Computed values

Formula; Symmetry; Functional; Result
Co6 Ni1 Pd1 Si8; R3, rhombohedral; r²SCAN; "cell volume (hexagonal axes) 528.4 Å³; number of formula units Z 3"
orthorhombic perovskite NaUO3; -; r²SCAN; "cell volume 281.6 Å³; number of formula units Z 4"
H6 Mg1 Ti1; R-3, rhombohedral; GGA-PBEsol; "cell volume (hexagonal axes) 193.9 Å³; number of formula units Z 3"
cubic SrF2; Fm-3m, cubic; LDA; cell volume (Z = 4) 181.2 Å³